formula & symmetry & theory & result \\
\hline
Zn2CdSe3 & Cmc21 & WC & unit cell volume (24 atoms) 591.2 Å³; volume per atom 24.63 Å³ \\
zinc(II) hydroxide & Cmc21 & r2SCAN+rVV10 & unit cell volume (20 atoms) 173.0 Å³; volume per atom 8.650 Å³ \\
MgCr2O4 & I41/amd & PBE+U & unit cell volume 303.8 Å³; number of atoms in the cell 28 \\
TaNi2 & Fmmm & vdW-DF2 & unit cell volume (12 atoms) 166.1 Å³ \\